Calculated properties

rhombohedral Al₈C₃N₄ (R3̄m), (101̄4) face, AlN termination above Al₂C / r2SCAN meta-GGA / work function Φ: 3.08 eV
Ti2Co3Pt3 (Pmmm) / r2SCAN + SOC / orbital moment μL of Ti for spins parallel to the a axis: -0.008 Bohr magnetons
monoclinic Fe₂Bi₅O₁₂ (C2/m) / r2SCAN+U / electron effective mass mn* (density of states): 4.5 m_0 / CB effective density of states at 300 K: 2.4e+20 cm^-3 / energy separation to the next conduction band of the same spin: 0.04 eV / hole effective mass mh*: 2.4 m_0 / DOS effective mass m*_DOS (holes): 2.4 m_0 / hole effective density of states (Nv) at 300 K: 9.3e+19 cm^-3
monoclinic PuCs₂O₂F₄ (C2/m) / r2SCAN shifted to the HSE06 gap / optical absorption edge at 1 μm⁻¹ (direct transitions only): 5.74 eV / calculated onset–gap separation (E_onset − E_gap): 1.77 eV / optical absorption edge at 10 μm⁻¹ (direct transitions only): 5.84 eV / α at 589 nm (direct transitions only): 0.00 per μm / maximum theoretical PV efficiency for a 0.5-micrometer-thick absorber (direct absorption only): 0.0 %
orthorhombic Ba₇Ge₆ (Pnma), (0 0 1) face, 2 Ba (out of 6 Ba) termination above 4 Ba (out of 6 Ba), Ge, Ge and BaGe₄ / r2SCAN meta-GGA / work function Φ: 2.46 eV
α-Np / r2SCAN meta-GGA / single-crystal elastic constant C11: 254 GPa / single-crystal elastic constant C12: 102 GPa / single-crystal elastic constant C13: 76.5 GPa / single-crystal elastic constant C22: 319 GPa / single-crystal elastic constant C23: 120 GPa / single-crystal elastic constant C33: 263 GPa
monoclinic Al₂InN₃ (Cc) / r2SCAN meta-GGA / effective mass of electrons: 0.26 m_0
a-Hf-La-O-N (cation ratio Hf:La = 54:46, N/(N+O) = 0.15) / r2SCAN+rVV10 (remark: a learned potential made the glass) / mass density (ρ): 7.909 g/cm³ / modulus of elasticity: 108.703 GPa / mean number of nearest neighbours around a cation: 6.317 / mean bond distance: 2.301 Å / formation energy per atom (E_form): -3.418 eV atom⁻¹
tetragonal ordered ZnTe₀.₈Se₀.₂ (I4̄) / HSEsol / calculated energy band gap: 2.19 eV
rhombohedral Sn₄As₃ (R3̄m) / G0W0@r2SCAN / excited-electron lifetime at 2 eV from one-shot GW: 12.5 fs / G0W0 electron inelastic mean free path at 2 eV: 16.3 nm / G0W0 electron inelastic mean free path at 5 eV: 2.62 nm / G0W0 quasiparticle lifetime of holes 2 eV below the Fermi level: 11.9 fs / hot-hole inelastic mean free path λh at 2 eV from one-shot GW: 9.9 nm
tetragonal InNi₂Zr₂ (P4/mbm) / r2SCAN meta-GGA / total magnetic moment per atom: 0.00 μB/atom
MgAgIn14 (P4/mmm) / r2SCAN meta-GGA / maximum ρλ over the transport axes: 12.7 ×10⁻¹⁶ Ω m²